PmAl2Ge2 [P-3m1] / GGA-PBEsol / cell volume V: 105.4 Å³ / number of atoms in the cell: 5
Zn3Cu2 [No. 166] / r²SCAN / unit-cell volume (hexagonal axes, 15 atoms): 190.8 Å³